First-principles data

Crystal & Theory & Result \\
\hline
vertical ZrS$_2$/ZrSSe heterostructure of monolayers & r2SCAN+rVV10 with HSE06 band edges & conduction band offset of ZrS$_2$ with respect to ZrSSe -0.051 eV \\
vertical PtTeS/HfS$_2$ heterostructure of monolayers & r2SCAN+rVV10 with HSE06 band edges & conduction band offset of PtTeS with respect to HfS$_2$ -0.388 eV \\